Simulation summary

* cubic lead difluoride: r2SCAN+rVV10 bulk modulus B 81 GPa; vs expt.: bulk modulus 63 GPa (cubic, 296 K, adiabatic)
* antimony(III) sulfide (Sb₂S₃) in C2/m, no. 12, (001) biaxial strain, ε = -3%: PBE+D3(BJ) (remark: doubtful) static dielectric constant 38.9; vs expt.: unstrained Sb2S3 (Pnma): static permittivity 180 (along c)
* hcp lanthanum, pressurized to 2 GPa: r2SCAN meta-GGA product of resistivity and electron mean free path along the c direction 7.446 10⁻¹⁶ Ω m²
* barium manganese carbonate (BaMn(CO₃)₂) in R3̄, no. 148, start: r²SCAN: G0W0@r2SCAN E_g (G0W0/r2SCAN) 6.08 eV, minimum spin-conserving direct band gap (r2SCAN+G0W0) 6.08 eV, spin splitting of the conduction band edge (r2SCAN+G0W0) 0.00 eV, valence band edge spin splitting (G0W0 on r2SCAN) 0.00 eV
* magnesium acetylide (MgC₂) in I4/mmm, no. 139: r2SCAN meta-GGA ρ_calc 2.197 g/cm^3, average distance from each atom to its closest neighbor 1.564 angstrom, lattice parameter a 3.603 angstrom, c-axis lattice parameter 5.626 angstrom, ⟨d⟩ from the Mg site to its 10 NNs 2.536 angstrom; vs expt.: c = 5.03 Å (CaC2 type); MgC2 (tetragonal, P42/mnm): density 2.07 g/cm³
* Ge₃Ir₂Zn in Pn3̄m, no. 224: r2SCAN, from the optical spectrum plasma frequency of the Drude term 4.84 eV
* kesterite Cu2ZnGeS4 in I-4: r2SCAN meta-GGA atomic volume 18.6 A^3/atom
* Nb₃Si in I4̄, no. 82: DFT (PBE) ρ_calc 7.43 g/cm^3, formation energy ΔE_cp relative to the most competing phases 46 meV/atom, cohesive energy E_c 6.79 eV atom⁻¹, density of states at the Fermi level 0.76 per eV per atom; vs expt.: Nb3Si (Ni3P type): density 7.3 g/cm³
* Al₂Sb₄SiZn in I4̄2m, no. 121: HSE06+D3 calculated energy gap 1.31 eV
* Ge₂SSe in P6₃mc, no. 186: r2SCAN+rVV10 ρ_calc 4.74 g/cm^3, formation energy ΔE_cp relative to the most competing phases 20 meV/atom, cohesive energy E_c 3.73 eV atom⁻¹
* I₃LiLu in P6₃22, no. 182: r2SCAN+rVV10 width of the transparency window above the lowest plasmon 2.95 eV, bandwidth of hyperbolic dispersion 1.00 eV, C* 4, L* 40, red–green coordinate a* -3, b* color value (+ yellow, − blue) -3
* H₃Li₂Pd in Immm, no. 71: r2SCAN meta-GGA formation energy per atom -0.40 eV atom⁻¹